Computed values

Compound; Symmetry; Method; Result
I-42d MgSiAs2 (101)/I-42d CdSiAs2 (101), fit 3; -; r2SCAN+rVV10; "work of separation (WoS) 1.72 J/m^2; closest approach of atoms across the junction 2.35 angstrom; interfacial dipole step Δ_dip -0.26 eV"
CrCo5; Amm2; r2SCAN with spin–orbit coupling; "MAE density 0.38 MJ/m³; anisotropy energy E_ani 0.026 meV per magnetic atom; μ₀H_a 0.92 T; magnetic hardness parameter √(K/(μ₀M_s²)) 0.67; theoretical maximum energy product 209 kJ/m³; total spin magnetisation (μ₀M_spin) 1.03 T"
tetragonal AgCrRh2; P4/mmm, No. 123; GGA-PBEsol; min. optical phonon freq. at Γ (imag. as negative) 102.0 cm⁻¹
monoclinic BaCuO6Te2; C2/c, No. 15; r²SCAN; "rms vibrational amplitude of barium along a single axis at T = 298 K 0.128 angstrom; rms vibrational amplitude of oxygen along a single axis at T = 298 K 0.144 angstrom"